DFT results

At the r2SCAN+U level, LaBi3Fe4O12 (lanthanum bismuth iron oxide) in R3, #146 shows a cell volume (hexagonal axes, 60 atoms) of 744.0 Å³.
At the rev-vdW-DF2 level, herzenbergite (tin monosulfide) shows a conventional cell volume (Z = 4) of 195.1 Å³.
At the PET-OMat-S (machine-learned potential) level, Sc8InGaAl2N12 in P-1 shows a conventional cell volume of 264.4 Å³ and a number of formula units Z of 1.
According to r2SCAN meta-GGA, Sr7Ag24CuF48 (strontium silver copper fluoride) in Pm, #6 has a unit cell volume of 1288 Å³ and a number of atoms in the cell of 80.